Calculated properties

hexagonal MnAl₂Ga [P6₃/mmc], udud magnetic order
functional: r2SCAN
DOS near EF (about ±0.4 eV): 0.489 states/eV per atom
largest local spin magnetic moment μ_spin: 2.432 Bohr magnetons